Simulation summary

compound & space group & functional & result \\
\hline
TaRh$_{8}$ & I4/mmm & r2SCAN meta-GGA & 5d-projected local density of states at the Fermi level per eV per tantalum atom 0.34; 4d-projected local density of states at the Fermi level per eV per rhodium atom 0.95 \\
MnPt$_{9}$In$_{2}$ & P4/mmm & r2SCAN meta-GGA & 3d-projected local density of states at the Fermi level per eV per manganese atom 0.36; 5d-projected local density of states at the Fermi level per eV per platinum atom 0.90; 5s-projected local density of states at the Fermi level per eV per indium atom 0.17; 5p-projected local density of states at the Fermi level per eV per indium atom 0.12 \\
SrCaPd4Ge2 & P-6m2 & r2SCAN meta-GGA & 4d-projected local density of states at the Fermi level per eV per strontium atom 0.34; 3d-projected local density of states at the Fermi level per eV per calcium atom 0.25; 4d-projected local density of states at the Fermi level per eV per palladium atom 0.27; 4s-projected local density of states at the Fermi level per eV per germanium atom 0.040; 4p-projected local density of states at the Fermi level per eV per germanium atom 0.70 \\
Mg$_{2}$TiRh$_{3}$ & Cmmm & r2SCAN meta-GGA & 3d-projected local density of states at the Fermi level per eV per titanium atom 0.37; 4d-projected local density of states at the Fermi level per eV per rhodium atom 0.29 \\
hexagonal TbH$_{3}$ & - & r2SCAN meta-GGA & 5d-projected local density of states at the Fermi level per eV per terbium atom 0.009; 1s-projected local density of states at the Fermi level per eV per hydrogen atom 0.002 \\
TiCoPt & Cmcm & r2SCAN meta-GGA & 3d-projected local density of states at the Fermi level per eV per titanium atom 0.49; 3d-projected local density of states at the Fermi level per eV per cobalt atom 0.58; 5d-projected local density of states at the Fermi level per eV per platinum atom 0.21 \\
LaRhPdP$_{2}$ & P4/nmm & r2SCAN meta-GGA & 5d-projected local density of states at the Fermi level per eV per lanthanum atom 0.32; 4f-projected local density of states at the Fermi level per eV per lanthanum atom 0.084; 4d-projected local density of states at the Fermi level per eV per rhodium atom 0.29; 4d-projected local density of states at the Fermi level per eV per palladium atom 0.35; 3p-projected local density of states at the Fermi level per eV per phosphorus atom 0.29 \\
ZrV$_{2}$P & Cmcm & r2SCAN meta-GGA & 4d-projected local density of states at the Fermi level per eV per zirconium atom 0.33; 3d-projected local density of states at the Fermi level per eV per vanadium atom 0.68; 3p-projected local density of states at the Fermi level per eV per phosphorus atom 0.031 \\
CuInSn & F$\bar{4}$3m & r2SCAN meta-GGA & 3d-projected local density of states at the Fermi level per eV per copper atom 0.097; 5s-projected local density of states at the Fermi level per eV per indium atom 0.13; 5p-projected local density of states at the Fermi level per eV per indium atom 0.24; 5s-projected local density of states at the Fermi level per eV per tin atom 0.078; 5p-projected local density of states at the Fermi level per eV per tin atom 0.39 \\
Sc$_{3}$MnPd$_{12}$ & P4/mmm & r2SCAN meta-GGA & 3d-projected local density of states at the Fermi level per eV per scandium atom 0.44; 3d-projected local density of states at the Fermi level per eV per manganese atom 0.30; 4d-projected local density of states at the Fermi level per eV per palladium atom 0.60 \\
Mg$_{4}$Pt$_{2}$Au & R$\bar{3}$m & r2SCAN meta-GGA & 5d-projected local density of states at the Fermi level per eV per platinum atom 0.16; 5d-projected local density of states at the Fermi level per eV per gold atom 0.044 \\
Y$_{2}$Rh$_{5}$Sb$_{3}$ & Cmc2$_{1}$ & r2SCAN meta-GGA & 4d-projected local density of states at the Fermi level per eV per yttrium atom 0.61; 4d-projected local density of states at the Fermi level per eV per rhodium atom 0.65; 5s-projected local density of states at the Fermi level per eV per antimony atom 0.031; 5p-projected local density of states at the Fermi level per eV per antimony atom 0.38 \\